Simulation summary

At the PBE0-1/3 level, SrRh2P2 (P3221) shows a calculated smallest direct gap of 1.448 eV.
According to DFT-HSE06, ordered Mg0.5Zn0.5S (Pnma, no. 62) has a calculated smallest direct gap of 3.677 eV.
When ZnCu2SiTe4 (I-42m) is measured, the band gap is 1.47 eV (stannite, 300 K, direct). At the DFT-HSE06 level, stannite ZnCu2SiTe4 shows a calculated smallest direct gap of 1.113 eV.
According to AM05, Bi2Sr2O2Se3 (C2/m, no. 12) (at 6 GPa) has a calculated smallest direct gap of 1.210 eV.
According to DFT (LDA), ordered In0.25Ga0.5Al0.25As (P-4m2, no. 115) has a calculated smallest direct gap of 0.426 eV.
At the DD-r2SCANH level, OF2 (I41/amd) (at 2 GPa) shows a calculated smallest direct gap of 11.24 eV.
According to DD-RSH-CAM, C8H4N2 (P2_1/c, no. 14) has a calculated smallest direct gap of 5.970 eV.
At the DFT-HSE06 level, Mg2HgS2Te (Cm) shows a calculated smallest direct gap of 1.961 eV.